Computed values

formula & space group & method & ω$_{p}$ [eV] & v$_{F}$,rms [×10⁵ m/s] & ρ$_{0λ}$ product [×10⁻¹⁶ Ω m²] & minimum plasma frequency [eV] & max. plasma freq. [eV] & ρλ along the most favorable axis [×10⁻¹⁶ Ω m²] \\
\hline
monoclinic hafnium copper phosphide (Hf$_{2}$CuP) & P2$_{1}$/m & r²SCAN & 4.02 & 4.50 & 14.2 & 2.49 & 5.62 & 7.15 \\
rhombohedral La-Mn-Ni compound La$_{2}$Mn$_{2}$Ni$_{15}$ & R$\bar{3}$m & r²SCAN & 2.78 & 2.31 & 18.9 & 2.73 & 2.87 & 16.8 \\
Mn2Co4GaSi & R-3m & r²SCAN & 3.38 & 3.49 & 16.6 & 3.30 & 3.54 & 15.4 \\
monoclinic thallium gold protactinium telluride (TlAuPaTe$_{4}$) & P2$_{1}$/m & r²SCAN+rVV10 & 1.89 & 4.36 & 65.8 & 0.18 & 3.25 & 22.5 \\